compound, theory, remark, refractive index at 1550 nm
amorphous Ge10P15Te40Se35 (at.%), r2SCAN with HSE06's shift, a learned potential made the glass, 3.556
amorphous Ge38As15Se24Te23, r2SCAN with HSE06's shift, a learned potential made the glass, 3.831